DFT results

1. Sc$_{2}$MgMn (space group P4/mmm, No. 123): DFT (r2SCAN) resistivity times mean free path along worst axis 15.5 ×10⁻¹⁶ Ω m², spin polarisation of current 58 %
2. Pd$_{3}$Pt$_{2}$Au (space group P4/mmm, No. 123): DFT (r2SCAN) resistivity times mean free path along worst axis 9.54 ×10⁻¹⁶ Ω m², spin polarisation of current 7 %